With HISS, we obtain for the point defect Ag_Cd in a sheet of CdI₂ (cadmium diiodide) (1 out of 16) a theoretical largest gap near E_F of 2.970 eV, a total magnetic moment per cell of 1 μB and a largest atomic spin magnetic moment of 0.179 μB.
With r2SCAN, we obtain for tetragonal HfZr₃O₈ (I-42m) an E_above_hull of 32 meV atom⁻¹, a cohesion energy of 7.57 eV per atom, a density ρ of 7.14 g/cc and a DFT+SOC formation energy of -3.723 eV per atom.
Calculations on monoclinic C₂H₉Ag₂N₂S₃Sb (Pc) with r2SCAN+rVV10 yield an Ag 4d PDOS per atom integrated over occupied states of 9.8, a barycentre of the filled part of the Ag 4d band referenced to the valence band edge E_v of -3.19 eV, a Sb 5s PDOS per atom integrated over occupied states of 1.7, a barycentre of the filled part of the Sb 5s band referenced to the valence band edge E_v of -8.84 eV, a Sb 5p PDOS per atom integrated over occupied states of 2.2 and a barycentre of the filled part of the Sb 5p band referenced to the valence band edge E_v of -3.44 eV.
With r2SCAN, we obtain for the 193Ir Mössbauer spectrum of orthorhombic La₂Rh₂Ir₃B₄ (Fmmm) a site-averaged isomer shift δ_IS (rel. to Ir metal) of 0.76 mm/s.
Calculations on tetragonal CoGaSn (I4/mmm) with r2SCAN yield an electric field gradient V_zz at Co of -2.53 ×10²¹ V/m², a η_Q(Co) of 0.02, an absolute value of eQV_zz/h at the cobalt nucleus of 25.7 MHz, a highest NQR transition frequency for Co of 5.51 MHz, an electric field gradient V_zz at Ga of 11.1 ×10²¹ V/m² and a η_Q(Ga) of 0.90.
Calculations on electron self-trapping in brannerite cadmium metavanadate with r2SCAN yield a polaron self-trapping energy of 0.32 eV, a level position below the CBM of 0.90 eV, a lattice distortion energy of 0.58 eV and a hopping barrier of 0.11 eV.
With r2SCAN, we obtain for Co3Zn2Ge (C2/m) a bulk modulus of 155 GPa.
With r2SCAN, we obtain for Ca2ScInO (P4/mmm) a real part of the dielectric function at 633 nm of 1.0 and an Im(ε) at 633 nm of 19.